First-principles data

When GaCrSe3 (Pnma) is calculated with r2SCAN, the net magnetic moment μ is 0.00 Bohr magnetons per atom. We ran r2SCAN on ZrTa₃C₄ (zirconium tantalum carbide) (No. 221) and found that its temperature coefficient of resistivity at 300 K is 0.40 % per K, its specific electrical resistance at 77 K is 3.4 uOhm cm, its 8 nm wire resistivity at 300 K along the best of three axes is 27 uOhm cm, its current-weighted average electron MFP ⟨ℓ⟩ at 300 K is 4.3 nm, its Drude relaxation time at 300 K is 4.4 fs and its electronic contribution to the thermal conductivity at 300 K (Wiedemann–Franz law) is 35 W/m-K.